Calculated properties

Fe1 Mg2 Sc2 (space group I4/mmm) by r2SCAN => number of electrons in occupied 3d states per Sc atom 2.0, mean energy of the filled scandium 3d states measured from the Fermi level -1.31 eV, number of electrons in occupied 3d states per Fe atom 6.8, mean energy of the filled iron 3d states measured from the Fermi level -1.94 eV
Ga2 H8 K1 Li1 (space group R-3) by r2SCAN => number of electrons in occupied 1s states per H atom 1.2, occupied H 1s band centre relative to the VBM -1.69 eV
Cu2 O24 P6 Ti3 W1 (space group P1) by r²SCAN+U => number of electrons in occupied 3p states per P atom 1.0, occupied P 3p band centre relative to the VBM -7.50 eV, number of electrons in occupied 2p states per O atom 5.0, occupied O 2p band centre relative to the VBM -5.26 eV
CaYPdZn (space group Amm2) by r2SCAN => number of electrons in occupied 4d states per Y atom 2.1, mean energy of the filled yttrium 4d states measured from the Fermi level -1.87 eV, number of electrons in occupied 4d states per Pd atom 9.5, mean energy of the filled palladium 4d states measured from the Fermi level -3.35 eV, number of electrons in occupied 3d states per Zn atom 10, mean energy of the filled zinc 3d states measured from the Fermi level -7.47 eV